Compound  Space group  Functional  Result
TaNb₂Sb  P4₂/mmc  r2SCAN  (ρλ)_max (worst transport axis) 33.3 ×10⁻¹⁶ Ω m²
CeNbO₄I  C2/m  r2SCAN  (ρλ)_max (worst transport axis) 794 ×10⁻¹⁶ Ω m²; spin polarization of the current -81 %
Th₃Au₄  R3̄  r2SCAN  (ρλ)_max (worst transport axis) 29.4 ×10⁻¹⁶ Ω m²
Ir₂SnSi₂  I4/mmm  r2SCAN  (ρλ)_max (worst transport axis) 24.7 ×10⁻¹⁶ Ω m²
YMnCoC₂  I4̄m2  r2SCAN  (ρλ)_max (worst transport axis) 20.7 ×10⁻¹⁶ Ω m²
La₂Ni₂Si  Immm  r2SCAN  (ρλ)_max (worst transport axis) 28.0 ×10⁻¹⁶ Ω m²
Ce₃TaO₆Br₃  P6₃/m  r²SCAN+U  (ρλ)_max (worst transport axis) 173 ×10⁻¹⁶ Ω m²; spin polarization of the current 100 %
MgPd₂Si  Pnma  r2SCAN  (ρλ)_max (worst transport axis) 17.0 ×10⁻¹⁶ Ω m²
Li₃TcH₆  Pnnm  r2SCAN  (ρλ)_max (worst transport axis) 410 ×10⁻¹⁶ Ω m²
La₈CuZn₂  C2/m  r2SCAN  (ρλ)_max (worst transport axis) 36.6 ×10⁻¹⁶ Ω m²
SrNi₂Cu  R3̄m  r2SCAN  (ρλ)_max (worst transport axis) 33.5 ×10⁻¹⁶ Ω m²; spin polarization of the current 30 %
Sc₇P₃  P6₃mc  r2SCAN  (ρλ)_max (worst transport axis) 87.2 ×10⁻¹⁶ Ω m²; spin polarization of the current -20 %
LaMg₁₁Rh  C2/m  r2SCAN  (ρλ)_max (worst transport axis) 20.1 ×10⁻¹⁶ Ω m²
V₂RuPt  C2/m  r2SCAN  (ρλ)_max (worst transport axis) 38.1 ×10⁻¹⁶ Ω m²
MgIr2Zn  C2/m  r2SCAN  (ρλ)_max (worst transport axis) 18.3 ×10⁻¹⁶ Ω m²
Ni₆PtCu₅  Immm  r2SCAN  (ρλ)_max (worst transport axis) 11.8 ×10⁻¹⁶ Ω m²; spin polarization of the current 52 %
Sc₄ZnS₂  Cmcm  r2SCAN  (ρλ)_max (worst transport axis) 35.6 ×10⁻¹⁶ Ω m²
Ca₃Rh₂In₃  P6̄2m  r2SCAN  (ρλ)_max (worst transport axis) 14.9 ×10⁻¹⁶ Ω m²
VWCr  Cmcm  r2SCAN  (ρλ)_max (worst transport axis) 12.1 ×10⁻¹⁶ Ω m²
V₃Ir₇  C2/m  r2SCAN  (ρλ)_max (worst transport axis) 15.6 ×10⁻¹⁶ Ω m²
VIr₃In₂  P4/mmm  r2SCAN  (ρλ)_max (worst transport axis) 18.8 ×10⁻¹⁶ Ω m²
BaMgZn2Ge2  P-3m1  r2SCAN  (ρλ)_max (worst transport axis) 82.2 ×10⁻¹⁶ Ω m²
NbAs (niobium monoarsenide)  Pnma  r2SCAN  (ρλ)_max (worst transport axis) 37.5 ×10⁻¹⁶ Ω m²
CaRh₅As₂  Immm  r2SCAN  (ρλ)_max (worst transport axis) 19.5 ×10⁻¹⁶ Ω m²
Mg₂Ru₁₂P₇  P6̄  r2SCAN  (ρλ)_max (worst transport axis) 82.0 ×10⁻¹⁶ Ω m²
SrCu2In  R-3m  r2SCAN  (ρλ)_max (worst transport axis) 35.3 ×10⁻¹⁶ Ω m²
Ti₂Ta₆W  P3̄m1  r2SCAN  (ρλ)_max (worst transport axis) 10.1 ×10⁻¹⁶ Ω m²
AgSb3  R-3m  r²SCAN+rVV10  (ρλ)_max (worst transport axis) 10.2 ×10⁻¹⁶ Ω m²
Hf₆Co₂N  P2₁/c  r2SCAN  (ρλ)_max (worst transport axis) 44.1 ×10⁻¹⁶ Ω m²
Sr₂Pt₃AuSb₄  P4̄m2  r2SCAN  (ρλ)_max (worst transport axis) 31.8 ×10⁻¹⁶ Ω m²
SrMgGe₃  Cmcm  r2SCAN  (ρλ)_max (worst transport axis) 36.0 ×10⁻¹⁶ Ω m²
WRhPt₂  I4̄m2  r2SCAN  (ρλ)_max (worst transport axis) 9.84 ×10⁻¹⁶ Ω m²